DFT results

r²SCAN with HSE06 band edges run on La2WO6 (Pmn21), Zr on La's site, site 2a at 0 0.04 0 (remark: further charges may be stable) finished: transition level above valence band (+1/0) = 3.43 eV, transition level below conduction band (+1/0) = 0.91 eV
r²SCAN+rVV10 run on BaCaBiF7 (P21/c) finished: shear modulus = 21 GPa, Young's modulus = 56 GPa
SCAN+rVV10 run on HgSn4S5 (R-3m) finished: volume = 24 Å³ per atom
r²SCAN+U run on Na2FeAlSi4O12 (C2) finished: energy of formation = -2.9 eV per atom
r²SCAN run on YBCO6.5 (Ba4Y2Cu6O13) (Pmmm) finished: rms displacement along one axis at 0 K (Ba) = 0.036 Å, rms displacement along one axis at 0 K (Y) = 0.036 Å, rms displacement along one axis at 0 K (Cu) = 0.041 Å, rms displacement along one axis at 0 K (O) = 0.061 Å
r²SCAN+rVV10 run on SrPbCl4 (I41/amd) finished: field gradient Vzz (Cl) = -1.89 ×10²¹ V/m², field gradient's asymmetry (Cl) = 0.98, quadrupole coupling size (Cl) = 3.73 MHz, highest NQR line (Cl) = 2.15 MHz
r²SCAN+U run on Yb6NpO12 (R-3) finished: energy of formation = -3.5 eV per atom
r²SCAN+U and HSE06 run on MnWF6 (R-3) finished: strongest infrared line = 494 cm-1, strongest infrared line's intensity = 1138 km/mol, total infrared intensity = 2436 km/mol, highest polar longitudinal frequency = 630 cm-1
r²SCAN run on La3RhSn3Ge2 (P-62m) finished: electrons per atom (filled shells, La 5d) = 2.2, band centre from the Fermi level (filled shells, La 5d) = -2.56 eV, electrons per atom (filled shells, La 4f) = 0.2, band centre from the Fermi level (filled shells, La 4f) = -1.77 eV, electrons per atom (filled shells, Rh 4d) = 8.4, band centre from the Fermi level (filled shells, Rh 4d) = -2.63 eV
r²SCAN run on VRu3P2 (Pmc21) finished: mean Bader charge (V) = 1.24 e, mean Bader charge (Ru) = -0.11 e, mean Bader charge (P) = -0.45 e
r²SCAN and r²SCAN+rVV10 run on BaGe2As2 (P42mc) finished: static permittivity = 19
r²SCAN run on Dion–Jacobson layered perovskite CsBa2Ta3O10 finished: field gradient Vzz (Cs) = 2.37 ×10²¹ V/m², field gradient's asymmetry (Cs) = 0.00, quadrupole coupling size (Cs) = 0.196 MHz, highest NQR line (Cs) = 0.042 MHz, field gradient Vzz (Ba) = 2.85 ×10²¹ V/m², field gradient's asymmetry (Ba) = 0.00
r²SCAN+rVV10 run on Zn3BeTe4 (I-42m) finished: bulk modulus = 54 GPa
HISS run on NbWAlCu (Pmm2), on the lattice of NbWIrCu finished: calculated band gap = 0.0 eV
r²SCAN run on SmSF (P4/nmm), temperature: 300 K finished: frequency below which heat is carried (50%) = 67 cm-1, frequency below which heat is carried (90%) = 196 cm-1
r²SCAN+U shifted to the HSE06 gap run on Na9Co2O7 (Pca21) finished: onset of direct absorption at 1 per μm = 3.46 eV, calculated onset above band gap = 0.54 eV, onset of direct absorption at 10 per μm = 3.67 eV, direct absorption at 589 nm = 0.00 per μm, efficiency of an ideal solar cell 0.5 μm thick by direct absorption = 1.9 %
r²SCAN+rVV10 run on V2CTe2 (P-3m1) finished: interband ε2 (3 eV) = 19, interband ε2 (5 eV) = 7.7
r²SCAN+rVV10 run on C18H13NO2 (P-1) finished: field gradient Vzz (N) = -7.47 ×10²¹ V/m², field gradient's asymmetry (N) = 0.01, quadrupole coupling size (N) = 3.69 MHz, highest NQR line (N) = 2.78 MHz
LMBJ run on HfPt2S6 (C2/m) finished: calculated smallest direct gap = 1.854 eV
r²SCAN run on CuPtO3 (Cmmm) finished: log moment slope with log volume = 0.06, hydrostatic bulk modulus = 212 GPa
r²SCAN run on Sc3Fe7Cu2 (R-3m) finished: site moments (Cu) = 0.09 μB
r²SCAN run on α-aluminium oxyhydroxide finished: energy above hull = 0.0 meV/atom, cohesive energy = 5.40 eV/atom, density = 3.38 g/cm³ [measured: density 3400 kg/m³ (diaspore, α, 298 K)]
r²SCAN+rVV10 run on C10H13NO4 (P-1) finished: electrons per atom (filled shells, N 2p) = 3.5, band centre from the valence band top (filled shells, N 2p) = -5.60 eV
r²SCAN run on Y6SbS5 (C2/m) finished: interband ε2 (3 eV) = 3.9, interband ε2 (5 eV) = 4.8
RPA@PBEsol run on MnAlSn (I4mm) (remark: doubtful: it includes the strain energy of another functional's geometry) finished: energy of formation = 0.0 eV per atom
r²SCAN+rVV10 run on rhombohedral chromium tribromide finished: barrier to sliding = 1.06 meV/Å², barrier to sliding, at the harder gap if there are two = 1.06 meV/Å²
r²SCAN run on Ta2Fe5GaB2 (P4/mbm) finished: net moment = 0.1 μB per atom
r²SCAN run on Sr2Pt3Ga5 (Ibam) finished: states at the Fermi level per eV per atom of its element (Sr 4d) = 0.35, states at the Fermi level per eV per atom of its element (Pt 5d) = 0.21, states at the Fermi level per eV per atom of its element (Ga 4s) = 0.047, states at the Fermi level per eV per atom of its element (Ga 4p) = 0.33
r²SCAN with HSE06 band edges run on MgGe2O5 (P-1), O vacancy, Wyckoff site 2i, x = 0.12, y = 0.95, z = 0.25 (remark: further charges may be stable) finished: transition level above valence band (+2/0) = 2.94 eV, transition level below conduction band (+2/0) = 1.72 eV, transition level above valence band (0/-1) = 4.55 eV, transition level below conduction band (0/-1) = 0.11 eV
GGA-PBEsol run on Sc4LiCu (Cmmm) finished: bulk modulus = 61 GPa
r²SCAN+U run on MnSc2VO6 (P1) finished: isochoric specific heat at 298 K = 0.656 J/(g K)
r²SCAN run on Pb2CdTeO6 (C2/c) finished: volume = 14 Å³ per atom